Calculated properties

At the r²SCAN+rVV10 level, scheelite-type silver periodate shows a cell volume V of 331.4 Å³, a number of atoms in the cell of 24 and a volume per atom of 13.81 Å³.
At the r²SCAN+rVV10 level, Co$_{2}$C (dicobalt carbide) (space group Pnnm) shows a cell volume V of 52.86 Å³ and a number of atoms in the cell of 6.
According to r²SCAN+rVV10, Rb2AcSbTe4 (space group P2/m) has a cell volume V (8 atoms) of 321.2 Å³.
According to DFT (PBE), BeS$_{2}$TeZn$_{2}$ (space group Imm2) has a cell volume V (Z = 2) of 251.8 Å³.